Computed values

Compound, Symmetry, System, Method, Remark, Result
orthorhombic MgInBr3, #62, -, HSE06+D3, -, E_f -1.28 eV per atom
rhombohedral Hf2InP, #160, -, r²SCAN, -, "ε″ (interband, 3 eV) 15; ε″ (interband, 5 eV) 10"
AgAsTeO6, P-31c, holes, r2SCAN + spin-orbit coupling, "The undoped crystal's own electrons and holes change the coefficient by 10 μV/K or more up to 10¹⁸ per cm³ at 600 K and up to 10¹⁹ at 900 K, and the second set's often at heavier doping and lower temperature too. Those values, of which some even have their sign reversed, hang on the gap, and on giving electrons and holes the same relaxation time. r2SCAN usually makes a gap too narrow. HSE06 gives these bands a gap of 2.06 eV", "S (600 K, doping 1e+18 cm⁻³) 778 μV/K; S (600 K, doping 1e+19 cm⁻³) 616 μV/K; S (600 K, doping 1e+20 cm⁻³) 418 μV/K; S (600 K, doping 1e+21 cm⁻³) 217 μV/K"
orthorhombic Nb3AsN, #63, -, r²SCAN, -, Nb 4d PDOS at EF (states/eV/Nb atom) 0.71; As 4s PDOS at EF (states/eV/As atom) 0.023; As 4p PDOS at EF (states/eV/As atom) 0.12; N 2p PDOS at EF (states/eV/N atom) 0.094
tetragonal Nb5Te4 (110)/triclinic CaGe2O5 (10-1) stack, -, -, r2SCAN+rVV10 with HSE06 band edges, this method failed a lab check: a barrier's change between two metals on one substrate, ΦBn 0.222 eV; ΦBp 4.45 eV
monoclinic K2H2P2O6·H2O, #14, -, r²SCAN, -, energy above hull (E_hull) 52 meV per atom; atomization energy per atom 4.33 eV per atom; mass density 2.16 g/cm^3
monoclinic Li2Ni5O10, #12, -, r2SCAN+U, -, volume 9.8 Å^3/atom
rhombohedral ZnAlAsSe, #160, -, r²SCAN, -, average volume of zinc atoms by Bader partitioning 15.2 Å^3; average volume of aluminum atoms by Bader partitioning 7.1 Å^3; average volume of arsenic atoms by Bader partitioning 36.7 Å^3; average volume of selenium atoms by Bader partitioning 32.2 Å^3